When AgP3Se6 (space group No. 5) is calculated with HSE06 + SOC, the undoped Seebeck coefficient with scattering by density of states (900 K) is 233 μV/K.
We ran HSE06 hybrid DFT on SrMn(PO4)2 (space group P-1) and found that its sizes of the largest moments within atomic spheres (Mn) is 2.65 μB.
When SrPbGeO4 (space group No. 19) is calculated with r2SCAN shifted to the HSE06 gap, the refractive index at long wavelengths is 1.97, the electronic permittivity is 3.89, the refractive index at 589 nm is 2.02, the birefringence at long wavelengths is 0.012, the birefringence at 589 nm is 0.016 and the Abbe number is 27.
When SrCaSb4 (space group Pm) is calculated with r2SCAN+rVV10, the field gradient Vzz (Sr) is 2.13 ×10²¹ V/m², the field gradient's asymmetry (Sr) is 0.10, the quadrupole coupling size (Sr) is 15.7 MHz, the highest NQR line (Sr) is 2.62 MHz, the field gradient Vzz (Ca) is 0.97 ×10²¹ V/m² and the field gradient's asymmetry (Ca) is 0.23.
We ran r2SCAN with HSE06 band edges on a Mn dopant on a Cu site in barium copper sulfur fluoride (BaCuSF) (space group No. 129) and found that its zero phonon line (hole capture at charge 0) is 2.16 eV, its relaxation energy (hole capture at charge 0) is 0.40 eV, its mean phonon energy (hole capture at charge 0) is 26 meV, its lower bound on the Huang Rhys factor (hole capture at charge 0) is 15.0 and its emission peak if radiative (hole capture at charge 0) is 1.76 eV.
When Fe5Al3 (space group No. 65) is calculated with r2SCAN meta-GGA, the energy of formation is -0.15 eV/atom.
When a (110)-oriented SrP3 surface (space group No. 12) (terminated by Sr over P, from the bulk band edges) is calculated with r2SCAN meta-GGA, the surface ionization energy is 3.62 eV.
When P63/mmc C(0001) on R-3 Y6WO12(10-11) is calculated with r2SCAN+rVV10 (remark: this method failed a lab check: work of separation), the work of separation is 0.380 J/m².
We ran r2SCAN meta-GGA on Ba2RuIrGa6 (space group No. 225) and found that its interband ε2 (3 eV) is 18 and its interband ε2 (5 eV) is 8.1.
When electrons as charge carriers in Zn(NH3)CO3 (space group No. 33) is calculated with r2SCAN + SOC, the Seebeck coefficient at 300 K (doping 1e+18 per cm³) is -431 μV/K, the Seebeck coefficient at 300 K (doping 1e+19 per cm³) is -238 μV/K and the Seebeck coefficient at 300 K (doping 1e+20 per cm³) is -82 μV/K.
When a Pb(001)/SnO(001) stack is calculated with r2SCAN+rVV10 with HSE06 band edges, the electron barrier is -0.16 eV.
We ran r2SCAN meta-GGA on FrLuO2 (space group No. 194) and found that its field gradient Vzz (O) is -0.58 ×10²¹ V/m², its field gradient's asymmetry (O) is 0.00, its quadrupole coupling size (O) is 0.356 MHz and its highest NQR line (O) is 0.107 MHz.
We ran r2SCAN meta-GGA on BiCu2GaSe4 (space group No. 121) and found that its powder d is 38.0 pm/V, its largest d with pump and harmonic polarised alike is 51.9 pm/V and its Miller ratio is 0.042 pm/V.
When HfNiRuAl (space group No. 216) is calculated with r2SCAN meta-GGA, the unscreened plasma energy of free electrons is 4.36 eV, the lowest plasmon is 16.00 eV, the sunlight absorbed by an opaque piece is 50 %, the daylight through a 10 nm film is 32 % and the mean interband ε2 from 800 to 2500 nm is 26.
We ran r2SCAN meta-GGA on LaMg2Zn2Ga2 (space group R-3m) and found that its interband ε2 (3 eV) is 18 and its interband ε2 (5 eV) is 5.4.
We ran HSE06 hybrid DFT on Ag2HgSnTeSe3 (space group No. 1) and found that its calculated band gap is 0.57 eV.
We ran r2SCAN+rVV10 on Ba2MnSe3 (space group No. 63) and found that its energy of formation is -1.86 eV/atom.
When P-3m1 SrZn2As2(0001) on P2/c ScTaO4(010) is calculated with r2SCAN+rVV10, the work of separation is 0.66 J/m², the shortest distance across is 2.13 Å and the interface dipole is 0.76 eV.
We ran r2SCANh on In15Mo8SbO48 (space group No. 35) and found that its volume is 12.1 Å³/atom.
When C22H26CuF6N6O2Si (space group No. 2) is calculated with r2SCAN+rVV10, the net moment is 0.02 μB/atom.
We ran r2SCAN meta-GGA on MgPd4Ga2Al (space group No. 166) and found that its interband ε2 (3 eV) is 7.0 and its interband ε2 (5 eV) is 6.9.
When the ZnS(110)–W interface is calculated with r2SCAN meta-GGA, the interface energy is 1.85 J/m².
We ran HSE06+BSE on rhombohedral lithium niobate (space group No. 161) ((0001) plane strained biaxially by -1%) and found that its binding energy of the lowest direct exciton is 0.691 eV, its energy of the lowest bright exciton is 4.599 eV and its refractive index at 589 nm with excitons is 2.367. Measurements on unstrained LiNbO3 (R3c) find a refractive index of 2.2 (at 1060 nm, 298 K).
We ran r2SCAN meta-GGA on L12 Fe3Ga and found that its bulk modulus is 175 GPa.